Computed values

Pt$_{2}$NiV in P4/mmm
functional: DFT-r2SCAN
magnetic moment per formula unit: 1.13 μB

CoZnAg$_{2}$S$_{3}$ in Cc
functional: r²SCAN+rVV10
total spin moment per formula unit: 0.00 μB